Computed values

r²SCAN+SOC predicts that valence-band holes in tetragonal rubidium hexabromotellurate (I4/m) has a Seebeck coefficient at 900 K (doping 1e+18 per cm³) of 749 μV/K, a Seebeck coefficient at 900 K (doping 1e+19 per cm³) of 550 μV/K, a Seebeck coefficient at 900 K (doping 1e+20 per cm³) of 351 μV/K and a Seebeck coefficient at 900 K (doping 1e+21 per cm³) of 145 μV/K.

r²SCAN+SOC gives free carriers (electrons) in hexagonal palladium silicide (remark: The undoped crystal's own electrons and holes change the coefficient by 10 μV/K or more up to 10²¹ per cm³ at 300 K, up to 10²¹ at 600 K and up to 10²¹ at 900 K, and the second set's often at heavier doping and lower temperature too. Those values, of which some even have their sign reversed, hang on the overlap, and on giving electrons and holes the same relaxation time. HSE06 gives these bands no gap) a Seebeck coefficient at 900 K (doping 1e+18 per cm³) of 16 μV/K, a Seebeck coefficient at 900 K (doping 1e+19 per cm³) of 16 μV/K, a Seebeck coefficient at 900 K (doping 1e+20 per cm³) of 16 μV/K and a Seebeck coefficient at 900 K (doping 1e+21 per cm³) of 16 μV/K.

HSE06+SOC gives valence-band holes in TlSbP2S6 (P21) a Seebeck coefficient at 900 K (doping 1e+18 per cm³) of 746 μV/K, a Seebeck coefficient at 900 K (doping 1e+19 per cm³) of 548 μV/K, a Seebeck coefficient at 900 K (doping 1e+20 per cm³) of 349 μV/K and a Seebeck coefficient at 900 K (doping 1e+21 per cm³) of 146 μV/K.

HSE06+SOC gives valence-band holes in CaTi2O5 (calcium titanium oxide) (Pbam) a Seebeck coefficient at 900 K (doping 1e+18 per cm³) of 846 μV/K, a Seebeck coefficient at 900 K (doping 1e+19 per cm³) of 648 μV/K, a Seebeck coefficient at 900 K (doping 1e+20 per cm³) of 450 μV/K and a Seebeck coefficient at 900 K (doping 1e+21 per cm³) of 252 μV/K.